DFT results

TaV2Au2 (space group I4/mmm) by DFT-r2SCAN -> unit cell volume 162.4 Å³, number of atoms in the cell 10
Cs3Au2Br (space group Immm) by DFT-HSE06 -> volume of the conventional unit cell (Z = 2) 612.8 Å³
delafossite AgInO2 (space group R-3m) by PBE0 -> conventional cell volume (hexagonal axes, 12 atoms) 177.5 Å³
ordered Sc4CTe0.5Se0.5S (space group C2/m) by MACE-MPA-0 (machine-learned potential) -> volume of the unit cell 587.2 Å³, number of atoms in the cell 28
NbAu (space group P4/mmm) by DFT (LDA) -> unit cell volume (2 atoms) 33.22 Å³
GeSi2N4 (space group P2_1/m) by MACE-MPA-0 (machine-learned potential) -> conventional cell volume (Z = 2) 157.5 Å³
Ca2Pt2Al (space group Immm) by DFT-PBEsol -> volume of the unit cell 208.7 Å³, number of formula units Z 2, volume per atom 20.87 Å³
ZrTiN (space group Pmmn) by DFT-PBEsol -> cell volume V 84.40 Å³, number of formula units Z 2
CsRb2AuPb2Sn2 (space group Pmmn) by r2SCAN+rVV10 -> volume of the conventional unit cell 637.8 Å³, number of formula units Z 2
bcc sodium by PET-OMAD-S (machine-learned potential) -> unit cell volume (2 atoms) 72.48 Å³
perovskite YTiO3 (space group Pnma) by DFT-PBE -> cell volume 233.6 Å³, number of formula units Z 4
maleevite (BaSi2B2O8) by DFT-r2SCAN -> conventional cell volume (52 atoms) 607.4 Å³